AgCuF6 (P312) (+3.6% shear strain between [11-20] and [1-100]) was studied in DFT-PBEsol, where its largest atomic spin magnetic moment equals 0.620 μB, its strain-induced change in total energy equals 1.227 meV per atom and its τ equals 0.911 GPa.
Within DFT (r2SCAN), the (11-20) surface of CoPdCuSn (P3m1) (7.8 Å film) is found to have a largest atomic spin magnetic moment of 2.000 μB.
Mn2Ag2AsS6 (C2/m) (C2/m chemical order, 56% hetero-pairs) was studied in DFT (r2SCAN) (remark: doubtful: the cells may differ in a second way, such as a distortion that only some of them made, so their differences needn't come from the stated change), where its largest atomic spin magnetic moment equals 3.993 μB.
CaCoO2 (Cmmm) was studied in DFT (r2SCAN), where its largest atomic spin magnetic moment equals 2.594 μB, its D(E) averaged from about 0.4 eV below to about 0.4 eV above EF equals 0.641 states/eV per atom and its spin polarisation of the electronic states near the Fermi level equals -92.50 %.
Within DFT-PBEsol, ErTi2Ga4 (I4/mmm) (under biaxial strain of +1.5% in the (001) plane, other dimensions fixed) is found to have a largest atomic spin magnetic moment of 2.531 μB.
The Zn_Ag defect (site 2 of 2) in Ag2PbSnCl6 (R3) (25% Zn-doped) was studied in TASK, where its largest atomic spin magnetic moment equals 0.360 μB.
The (001) surface plane of GdLuO3 (Pnma) (8.4 Å thick film) was studied in HISS, where its largest atomic spin magnetic moment equals 6.947 μB.
Within hybrid DFT (HSE06), Cs2MoOBr5 (I4mm) (fixed Cs2MoOCl5 cell) is found to have a largest atomic spin magnetic moment of 0.477 μB.
Within DFT-PBEsol, K2TiH5 (P4/mmm) (remark: doubtful) is found to have a largest atomic spin magnetic moment of 0.279 μB.
Within DFT (r2SCAN), SrCuO6I (P312) (+1.5% uniaxial deformation along [1-100], cell otherwise fixed) is found to have a largest atomic spin magnetic moment of 1.010 μB.